In the lab, TeO2 (paratellurite, P41212) shows a thermal conductivity of 3 W/(m K) (single crystal). DFT (r2SCAN) predicts that γ-tellurium dioxide (P2₁2₁2₁, orthorhombic) (calculated at 300 K) has a lattice thermal conductivity of 2.5 W/m·K, a κ_L (isotopically pure) of 2.6 W/m·K, a phonon thermal conductivity for a grain size of 100 nm of 1.9 W/m·K, a thermal diffusivity due to phonons of 1.2 mm²/s, a volumetric specific heat at constant volume of 2.05 MJ/(m³ K) and a mode-heat-capacity-weighted average anharmonic linewidth as a percentage of frequency of 3.0.
r²SCAN+rVV10 gives Sr₂SnSbAs (P2₁/m, monoclinic) (calculated at 600 K) a lattice thermal conductivity of 0.95 W/m·K, a κ_L (isotopically pure) of 0.95 W/m·K, a phonon thermal conductivity for a grain size of 100 nm of 0.75 W/m·K, a thermal diffusivity due to phonons of 0.78 mm²/s, a volumetric specific heat at constant volume of 1.21 MJ/(m³ K) and a mode-heat-capacity-weighted average anharmonic linewidth as a percentage of frequency of 4.4.
DFT (r2SCAN) predicts that Sr₂ScGaS₅ (Cmc2₁, orthorhombic) (calculated at 300 K) has a lattice contribution to the thermal conductivity parallel to a of 4.5 W/m·K, a lattice thermal conductivity along [010] of 1.4 W/m·K and a c-axis lattice thermal conductivity of 1.8 W/m·K.
DFT (r2SCAN) gives GdBiO₄ (P2₁/c, monoclinic) (calculated at 600 K) a lattice contribution to the thermal conductivity parallel to a of 1.3 W/m·K, a lattice thermal conductivity along [010] of 1.7 W/m·K and a c-axis lattice thermal conductivity of 2.0 W/m·K.
DFT (r2SCAN) gives GeIrTe (P2₁/c, monoclinic) (calculated at 300 K) a lattice thermal conductivity of 19 W/m·K, a κ_L (isotopically pure) of 20 W/m·K, a phonon thermal conductivity for a grain size of 100 nm of 9.3 W/m·K, a thermal diffusivity due to phonons of 9.7 mm²/s, a volumetric specific heat at constant volume of 1.93 MJ/(m³ K) and a mode-heat-capacity-weighted average anharmonic linewidth as a percentage of frequency of 0.29.
r²SCAN+rVV10 gives MgZrSe3 (P21/m) (at 300 K) a lattice thermal conductivity of 2.5 W/m·K, a κ_L (isotopically pure) of 2.5 W/m·K, a phonon thermal conductivity for a grain size of 100 nm of 1.8 W/m·K, a thermal diffusivity due to phonons of 1.5 mm²/s, a volumetric specific heat at constant volume of 1.63 MJ/(m³ K) and a mode-heat-capacity-weighted average anharmonic linewidth as a percentage of frequency of 2.7.
DFT (r2SCAN) predicts that KNbS₂ (P6₃/mmc, hexagonal) (calculated at 300 K) has a lattice thermal conductivity of 12 W/m·K, a κ_L (isotopically pure) of 13 W/m·K, a phonon thermal conductivity for a grain size of 100 nm of 7.9 W/m·K, a thermal diffusivity due to phonons of 6.8 mm²/s, a volumetric specific heat at constant volume of 1.83 MJ/(m³ K) and a mode-heat-capacity-weighted average anharmonic linewidth as a percentage of frequency of 0.74.
r²SCAN+rVV10 predicts that ordered SrSe₀.₂₅S₀.₇₅ (P4/mmm, tetragonal) (calculated at 600 K) has a lattice thermal conductivity of 4.2 W/m·K, a κ_L (isotopically pure) of 4.3 W/m·K, a phonon thermal conductivity for a grain size of 100 nm of 2.9 W/m·K, a thermal diffusivity due to phonons of 2.9 mm²/s, a volumetric specific heat at constant volume of 1.46 MJ/(m³ K) and a mode-heat-capacity-weighted average anharmonic linewidth as a percentage of frequency of 2.8.
r²SCAN+rVV10 gives Cu₂MgSiTe₃S (Cm, monoclinic) (calculated at 300 K) a lattice contribution to the thermal conductivity parallel to a of 5.1 W/m·K, a lattice thermal conductivity along [010] of 4.6 W/m·K and a c-axis lattice thermal conductivity of 4.6 W/m·K.
DFT (r2SCAN) predicts that CaMg₃O₄ (Pmmm, orthorhombic) (calculated at 300 K) has a lattice thermal conductivity of 10 W/m·K, a κ_L (isotopically pure) of 11 W/m·K, a phonon thermal conductivity for a grain size of 100 nm of 6.9 W/m·K, a thermal diffusivity due to phonons of 3.4 mm²/s, a volumetric specific heat at constant volume of 3.07 MJ/(m³ K) and a mode-heat-capacity-weighted average anharmonic linewidth as a percentage of frequency of 2.7.
r²SCAN+rVV10 predicts that AcHICl (R3m, rhombohedral) (calculated at 300 K) has a lattice contribution to the thermal conductivity parallel to a of 5.9 W/m·K, a lattice thermal conductivity along [010] of 5.9 W/m·K and a c-axis lattice thermal conductivity of 0.93 W/m·K.
DFT (r2SCAN) gives MnSc₂ZrS₆ (R3, rhombohedral) (calculated at 300 K) a lattice thermal conductivity of 2.8 W/m·K, a κ_L (isotopically pure) of 2.8 W/m·K, a phonon thermal conductivity for a grain size of 100 nm of 2.0 W/m·K, a thermal diffusivity due to phonons of 1.5 mm²/s, a volumetric specific heat at constant volume of 1.80 MJ/(m³ K) and a mode-heat-capacity-weighted average anharmonic linewidth as a percentage of frequency of 2.8.
DFT (r2SCAN) predicts that strontium zinc oxide (SrZnO₂) (R-3m, rhombohedral) (calculated at 300 K) has a lattice thermal conductivity of 12 W/m·K, a κ_L (isotopically pure) of 12 W/m·K, a phonon thermal conductivity for a grain size of 100 nm of 7.2 W/m·K, a thermal diffusivity due to phonons of 6.3 mm²/s, a volumetric specific heat at constant volume of 1.85 MJ/(m³ K) and a mode-heat-capacity-weighted average anharmonic linewidth as a percentage of frequency of 2.0.
r²SCAN+rVV10 gives 6R-PbI2 (R-3m) (at 300 K) a lattice contribution to the thermal conductivity parallel to a of 1.0 W/m·K, a lattice thermal conductivity along [010] of 1.0 W/m·K and a c-axis lattice thermal conductivity of 0.50 W/m·K.
DFT (r2SCAN) predicts that MgSiAsP (Cc) (at 300 K) has a lattice thermal conductivity of 18 W/m·K, a κ_L (isotopically pure) of 18 W/m·K, a phonon thermal conductivity for a grain size of 100 nm of 7.3 W/m·K, a thermal diffusivity due to phonons of 11 mm²/s, a volumetric specific heat at constant volume of 1.61 MJ/(m³ K) and a mode-heat-capacity-weighted average anharmonic linewidth as a percentage of frequency of 0.67.
DFT (r2SCAN) predicts that BiInTeO₆ (P-31c, trigonal) (calculated at 300 K) has a lattice thermal conductivity of 4.2 W/m·K, a κ_L (isotopically pure) of 4.2 W/m·K, a phonon thermal conductivity for a grain size of 100 nm of 3.1 W/m·K, a thermal diffusivity due to phonons of 1.8 mm²/s, a volumetric specific heat at constant volume of 2.33 MJ/(m³ K) and a mode-heat-capacity-weighted average anharmonic linewidth as a percentage of frequency of 1.7.